Computed values

With GGA-PBEsol, we obtain for ZrNbSi2Sb2 (P4mm, #99) a volume of the unit cell (6 atoms) of 112.8 Å³. With GGA-PBEsol, we obtain for Mg2ScGa3O8 (R-3m) a unit cell volume (hexagonal axes) of 454.4 Å³ and a number of atoms in the cell of 42. With optB88-vdW, we obtain for CdSe (P42/mnm) a cell volume of 249.6 Å³, a number of atoms in the cell of 8 and a volume per atom of 31.19 Å³. With MACE-MPA-0 (machine-learned potential), we obtain for Au2HgSnTe4 (I-42m, #121) a volume of the unit cell of 552.7 Å³ and a number of formula units Z of 2. With PET-OMAD-S (machine-learned potential), we obtain for AlBNAs (R3m, #160) a unit cell volume (hexagonal axes, Z = 3) of 148.3 Å³. With SevenNet-l3i5 (machine-learned potential), we obtain for manganese disilicide (Fm-3m, #225) a cell volume (Z = 4) of 167.5 Å³. With SCAN0, we obtain for Be2Ge2PAs3 (C2) a cell volume V of 299.9 Å³ and a number of formula units Z of 2. With HSE, we obtain for BaSrMg12Zn8 (P-6m2, #187) a unit-cell volume of 487.1 Å³, a number of formula units Z of 1 and a volume per atom of 22.14 Å³.